First-principles data

Crystal	Space group	Method	Remark	Result
FrK3I4	Cmmm	rev-vdW-DF2	-	unit cell volume 763.3 Å³; number of atoms in the cell 16
Co1 Fe1 Ni1 Pd1	Pmmm, orthorhombic	MACE-MPA-0 (machine-learned potential)	-	volume of the unit cell 50.11 Å³; number of formula units Z 1
TiZrCrRu	P4mm	GGA-PBEsol	-	cell volume (Z = 1) 61.17 Å³
Ge1 Si3	P2/m, monoclinic	r²SCAN	-	cell volume V 165.8 Å³; number of formula units Z 2
Cu2 Hf1 O4 V1	P4/mmm, tetragonal	GGA-PBEsol	-	unit cell volume 80.11 Å³; number of formula units Z 1
Ga1 In3 O6	R3, rhombohedral	MACE-MPA-0 (machine-learned potential)	-	unit cell volume (hexagonal axes) 370.1 Å³; number of formula units Z 3; volume per atom 12.34 Å³
Sr2YAgTe4	P2/m	SevenNet-l3i5 (machine-learned potential)	-	unit cell volume 266.6 Å³; number of formula units Z 1
K2SnCl4F2	C2/m	r2SCAN+rVV10	-	cell volume 427.0 Å³; number of formula units Z 2; volume per atom 23.72 Å³
Cs2S	Pnma	r2SCAN+U+rVV10	-	unit-cell volume 467.8 Å³; number of atoms in the cell 12; volume per atom 38.98 Å³
CsCl-type ScAg	-	GGA-PBE	-	cell volume (2 atoms) 40.64 Å³
B1 ZnSe	-	mBEEF	-	unit cell volume (Z = 4) 154.0 Å³
Ba1 F1 Ga1 O2	P4/mmm, tetragonal	LDA	-	unit cell volume (5 atoms) 61.76 Å³
TmCoSi	Pnma	GGA-PBE	-	conventional cell volume (Z = 4) 194.0 Å³; volume per atom 16.17 Å³
Br6 Cu1 Fe1 K2	P4/mmm, tetragonal	AM05	-	unit cell volume 276.3 Å³; number of formula units Z 1
Sn1 Te4 Zn3	I-42m, tetragonal	GGA-PBEsol	-	unit cell volume 505.4 Å³; number of atoms in the cell 16
Hf1 Se4 Ti1	I4_1/amd, tetragonal	MACE-MPA-0+D3(BJ) (machine-learned potential)	-	conventional cell volume 620.0 Å³; number of formula units Z 4
Al1 Hf1 O6 Ta1	P4_2nm, tetragonal	r²SCAN	-	conventional cell volume (18 atoms) 198.4 Å³; volume per atom 11.02 Å³
Bi1 Br6 Cd1 Rb1	P312, trigonal	LDA	doubtful: it relaxed to a cell whose proportions differ from the given one's by over 8%	unit cell volume 310.5 Å³; number of atoms in the cell 9
MnZn	Pm-3m	GGA-PBEsol	-	conventional cell volume 25.45 Å³; number of atoms in the cell 2
As1 Mg1 P1 Si1	Cc, monoclinic	r²SCAN	-	cell volume V 353.2 Å³; number of atoms in the cell 16
Al1 N4 Sc2 Y1	R3m, rhombohedral	GGA-PBE	-	cell volume (hexagonal axes) 276.8 Å³; number of formula units Z 3
Hf8C3N4	C2/m	r²SCAN	-	unit cell volume (Z = 2) 382.2 Å³; volume per atom 12.74 Å³
Al2 Ga1 P1 Sb2	Imm2, orthorhombic	r²SCAN	-	cell volume V (Z = 2) 312.5 Å³
ordered Si0.5Ge0.5O2	C222_1, orthorhombic	MACE-MPA-0 (machine-learned potential)	-	conventional cell volume (24 atoms) 376.1 Å³; volume per atom 15.67 Å³